Computed values

SCAN gives SnGa₂Al₃La₃O₁₄ (#150) (remark: doubtful: it includes the strain energy of another functional's geometry) an E_form of -3.11 eV per atom.

r2SCAN+rVV10 predicts that bismuth iridium telluride (Bi₂IrTe₅) (#2) has an E_form of -0.23 eV per atom.